Computed values

We ran r2SCAN+rVV10 with HSE06 band edges on the ferroelectric orthorhombic HfO2(210)/orthorhombic SiSe2(100) heterojunction and found that its valence band offset ΔE_v (positive if lower in SiSe2) is -1.16 eV and its conduction band offset ΔE_c (positive if lower in SiSe2) is 2.22 eV. When BaNbB4 (space group Cmmm) is calculated with r2SCAN, the density of states within about 0.4 eV of the Fermi energy is 0.263 states/eV per atom and the highest phonon frequency at q = 0 for the cell used in the calculation is 741.3 cm⁻¹. We ran r2SCAN on Ni3In4 (space group C2/m) and found that its resistivity–mean free path product along the worst axis is 14.5 ×10⁻¹⁶ Ω m². We ran r2SCAN on CaZn3O4 (space group Cm) (300 K) and found that its a-axis lattice thermal conductivity is 9.8 W/m-K, its b-axis lattice thermal conductivity is 13 W/m-K and its κ_ph ∥ c is 7.8 W/m-K. We ran PBEsol on MgMnSn (space group P4/nmm) (NSP calculation) and found that its computed band gap is 0.0 eV. We ran r2SCAN + spin-orbit coupling on hole transport in ScInS3 (space group P21/m) and found that its thermopower at 600 K for a doping level of 1e+18 cm⁻³ is 607 μV/K, its thermopower at 600 K for a doping level of 1e+19 cm⁻³ is 410 μV/K, its thermopower at 600 K for a doping level of 1e+20 cm⁻³ is 221 μV/K and its thermopower at 600 K for a doping level of 1e+21 cm⁻³ is 86 μV/K. We ran N12 on Hg4Zn3Te7 (space group R3m) (R3m ordering, 14% unlike pairs) (remark: doubtful: it includes the strain energy of another functional's geometry) and found that its energy difference ΔE with respect to the R3m arrangement having 29% dissimilar-atom pairs is -0.001 meV atom⁻¹. We ran DD-RSH-CAM on V_Si in sodium silicide (space group C2/c) (8f (0.06, 0.2, 0.69)) and found that its double donor level (+/2+) above E_v is 0.34 eV, its double donor level (+/2+) below E_c is 1.51 eV, its donor level (0/+) above E_v is 0.75 eV, its donor level (0/+) below E_c is 1.09 eV, its acceptor level (-/0) above E_v is 1.53 eV and its acceptor level (-/0) below E_c is 0.31 eV. We ran G0W0+BSE on a two-dimensional crystal of magnesium iodide (space group P3m1) (thickness of 2 layers) and found that its E_b (lowest direct exciton) is 0.806 eV and its photon energy of the first optically allowed exciton resonance is 5.608 eV. We ran r2SCAN with HSE06 band edges on Mn_Sn in TiSn7O16 (space group Immm) (crystallographic site 2c, frac. coords. [0.5, 0.5, 0]) and found that its zero-phonon transition energy for hole capture by the q = -1 defect is 3.05 eV, its reorganization energy for hole capture by the q = -1 defect is 0.86 eV, its average vibrational quantum for hole capture by a center of charge -1 is 77 meV, its lower bound on the electron–phonon coupling strength (Huang–Rhys S) for hole capture at defect charge -1 is 11.1, its classical energy barrier for hole capture by multiphonon emission at charge -1 is 1.40 eV and its peak emission energy E_em for hole capture at charge -1 (if radiative) is 2.19 eV. When LiAu2ZnAl (space group P3m1) is calculated with SevenNet-0 (machine-learned potential), the single-crystal elastic constant C44 is 6.38 GPa, the ν (Hill average) is 0.414, the polycrystalline longitudinal sound velocity is 3.105 km/s, the polycrystalline shear wave velocity is 1.189 km/s and the Debye temperature from elastic wave velocities is 154.0 K. We ran HSE06 + spin-orbit coupling on hole transport in Tl3VSe4 (space group I-43m) and found that its maximum power factor divided by relaxation time at 300 K is 37 ×10¹⁰ W/(m K² s), its maximum power factor divided by relaxation time at 600 K is 60 ×10¹⁰ W/(m K² s) and its maximum power factor divided by relaxation time at 900 K is 74 ×10¹⁰ W/(m K² s).